Calculated properties

SevenNet-0+D3(BJ) (machine-learned potential) gives tetragonal SnCdAg₂S₄ [I4̄2m, #121] a conventional cell volume of 388.9 Å³ and a number of formula units Z of 2.
PBEsol predicts that Bi2GaS4I [C2/m] has a unit-cell volume of 414.8 Å³ and a number of formula units Z of 2.
PBEsol gives tetragonal Ni₂PdIrSi₂ [P4mm, #99] a cell volume V (6 atoms) of 73.41 Å³.
PBEsol predicts that monoclinic VTaS₅ [Pm, #6] has a volume of the conventional unit cell of 140.0 Å³ and a number of atoms in the cell of 7.